Computed values

Within r2SCAN+rVV10, Hg2GeTe4 (I-4) is found to have a lowest Γ-point optical vibrational wavenumber of 32 cm-1 and a highest Γ-point phonon frequency including LO–TO splitting of 238 cm-1.

Pb₂IF₃ (#129) was studied in r2SCAN+rVV10, where its lowest Γ-point optical vibrational wavenumber equals 26 cm-1, its highest Γ-point phonon frequency including LO–TO splitting equals 336 cm-1 and its smallest principal static dielectric constant equals 12.58.

Within r²SCAN, Ir₂BeGa (#225) is found to have a lowest Γ-point optical vibrational wavenumber of 160 cm-1 and a highest Γ-point phonon frequency without LO–TO splitting of 349 cm-1.

Na₂Tl₂SiSe₄ (#15) was studied in r2SCAN+rVV10, where its lowest Γ-point optical vibrational wavenumber equals 24 cm-1 and its highest Γ-point phonon frequency including LO–TO splitting equals 448 cm-1.

KIO₂F₂ (#4) was studied in r2SCAN+rVV10, where its lowest Γ-point optical vibrational wavenumber equals 25 cm-1, its highest Γ-point phonon frequency including LO–TO splitting equals 848 cm-1 and its average frequency of the IR-active modes equals 43 cm-1.

Within r²SCAN, TiNi₃H₄ (#221) is found to have a lowest Γ-point optical vibrational wavenumber of -324 cm-1 and a highest Γ-point phonon frequency without LO–TO splitting of 1571 cm-1.

CsPF₆ (#166) was studied in r2SCAN+rVV10, where its lowest Γ-point optical vibrational wavenumber equals -48 cm-1 and its highest Γ-point phonon frequency including LO–TO splitting equals 898 cm-1.

alpha-ZrNI was studied in r2SCAN+rVV10, where its lowest Γ-point optical vibrational wavenumber equals 40 cm-1, its highest Γ-point phonon frequency including LO–TO splitting equals 669 cm-1 and its average frequency of the IR-active modes equals 155 cm-1.

PdPtAgH (#156) was studied in r2SCAN+rVV10, where its lowest Γ-point optical vibrational wavenumber equals 54 cm-1 and its highest Γ-point phonon frequency without LO–TO splitting equals 513 cm-1.

Within r2SCAN+rVV10, SbSeI (#62) is found to have a lowest Γ-point optical vibrational wavenumber of 9 cm-1 and a highest Γ-point phonon frequency including LO–TO splitting of 228 cm-1.

CsSbS₂ (#15) was studied in r2SCAN+rVV10, where its lowest Γ-point optical vibrational wavenumber equals 20 cm-1 and its highest Γ-point phonon frequency including LO–TO splitting equals 351 cm-1.

Within r2SCAN+rVV10, GeS (Cmcm) is found to have a lowest Γ-point optical vibrational wavenumber of -157 cm-1 and a highest Γ-point phonon frequency including LO–TO splitting of 339 cm-1.

Within r2SCAN+rVV10, Rb₂MgGeCl₆ (#148) is found to have a lowest Γ-point optical vibrational wavenumber of -6 cm-1 and a highest Γ-point phonon frequency including LO–TO splitting of 320 cm-1.

SnSO₄ (#11) was studied in r2SCAN+rVV10, where its lowest Γ-point optical vibrational wavenumber equals 39 cm-1, its highest Γ-point phonon frequency including LO–TO splitting equals 1225 cm-1 and its smallest principal static dielectric constant equals 6.94.

Within r2SCAN+rVV10, PI₃ (#173) is found to have a lowest Γ-point optical vibrational wavenumber of 32 cm-1, a highest Γ-point phonon frequency including LO–TO splitting of 321 cm-1 and an average frequency of the IR-active modes of 128 cm-1.

Tl₂HfSe₃ (#12) was studied in r2SCAN+rVV10, where its lowest Γ-point optical vibrational wavenumber equals 22 cm-1 and its highest Γ-point phonon frequency including LO–TO splitting equals 203 cm-1.